| compound | space group | functional | remark | result |
|---|---|---|---|---|
| monoclinic strontium molybdenum tungsten oxide Sr2MoWO6 | C2/m | PET-OMat-S (machine-learned potential) | - | unit-cell volume 272.8 Å³; number of atoms in the cell 20 |
| trigonal C1 Ge2 Si5 | P3m1 | DFT-r2SCAN | - | unit-cell volume (8 atoms) 147.7 Å³ |
| orthorhombic Cd5 Cl1 H1 S5 | Pmn21 | HSE06+D3 | - | unit-cell volume (Z = 2) 541.4 Å³ |
| CaMg30HfO32 | P4/mmm | DFT-r2SCAN | - | unit-cell volume (Z = 1) 618.2 Å³ |
| orthorhombic niobium pentoxide | Pmmn | DFT-r2SCAN | - | unit-cell volume (Z = 2) 196.4 Å³ |
| orthorhombic copper germanium sulfide | Imm2 | r2SCAN+SOC | - | unit-cell volume 219.6 Å³; number of formula units Z 2 |
| rhombohedral thallium bismuth sulfide | R-3m | DFT-r2SCAN | - | unit-cell volume (hexagonal axes, Z = 3) 328.4 Å³; volume per atom 27.37 Å³ |
| Sc4Rh7Al6 | Im-3m | DFT-r2SCAN | - | unit-cell volume 541.3 Å³; number of atoms in the cell 34; volume per atom 15.92 Å³ |
| diamond-cubic germanium | Fd-3m | DFT (LDA) | - | unit-cell volume (8 atoms) 177.4 Å³ |
| HfTi3O8 | I4/mmm | MACE-MPA-0 (machine-learned potential) | - | unit-cell volume 234.7 Å³; number of formula units Z 2; volume per atom 9.779 Å³ |
| trigonal As2 S6 Sn1 Tl2 | P-3 | r2SCAN+rVV10 | - | unit-cell volume 276.8 Å³; number of atoms in the cell 11; volume per atom 25.16 Å³ |
| strontiofluorite (strontium fluoride) | - | DFT-PBE | - | unit-cell volume 203.0 Å³; number of formula units Z 4 |
| tetragonal Th2NiPtSn2 intermetallic | P-4m2 | r2SCAN+rVV10 | - | unit-cell volume 147.5 Å³; number of atoms in the cell 6; volume per atom 24.59 Å³ |
| YSbTe4 | P-6m2 | SevenNet-0 (machine-learned potential) | doubtful: it relaxed to a cell whose proportions differ from the given one's by over 8% | unit-cell volume 214.9 Å³; number of atoms in the cell 6; volume per atom 35.81 Å³ |
| Ba3SrSn2O8 | Cm | DFT-r2SCAN | - | unit-cell volume 450.7 Å³; number of atoms in the cell 28 |
| rhombohedral Hf1 S3 Se3 Ti1 Zr1 | R3 | rev-vdW-DF2 | - | unit-cell volume (hexagonal axes) 606.6 Å³; number of formula units Z 3; volume per atom 22.47 Å³ |